DFT results

Formula	Symmetry	System	Functional	Remark	Result
chalcopyrite MgGeAs2	-	interstitial germanium (Ge_i), growth conditions most conducive to defect formation	r2SCAN with HSE06 band edges	further charges may be stable	formation energy E_f of the defect with charge +2 for a Fermi level at the top of the valence band 1.57 eV; formation energy E_f of the defect with charge +1 for a Fermi level at the top of the valence band 2.32 eV; formation energy E_f of the defect with charge 0 for a Fermi level at the top of the valence band 3.30 eV
monoclinic RbTi2Br9 (rubidium titanium bromide)	No. 13	rubidium vacancy (V_Rb), atomic chemical potentials pinned by the products of host decomposition	r2SCAN+rVV10 with HSE06 band edges	further charges may be stable	formation energy E_f of the defect with charge 0 for a Fermi level at the top of the valence band 1.61 eV; formation energy E_f of the defect with charge -1 for a Fermi level at the top of the valence band 2.38 eV
tetragonal CdZnTe2 (cadmium zinc telluride)	No. 122	substitutional manganese on the zinc site (Mn_Zn), growth conditions most conducive to defect formation	r2SCAN+rVV10 with HSE06 band edges	-	formation energy E_f of the defect with charge -1 for a Fermi level at the top of the valence band 2.58 eV
cubic KY3F10	-	fluorine vacancy (V_F), 48h position, fractional coordinates 0, 0.17, 0.17, optimal growth conditions for forming this defect	r2SCAN with HSE06 band edges	further charges may be stable	formation energy E_f of the defect with charge +1 for a Fermi level at the top of the valence band -6.48 eV; formation energy E_f of the defect with charge 0 for a Fermi level at the top of the valence band 0.85 eV; formation energy E_f of the defect with charge -1 for a Fermi level at the top of the valence band 8.98 eV